SnGeTe4 (I-4) by DFT (LDA) -> unit cell volume 389.8 Å³, number of atoms in the cell 12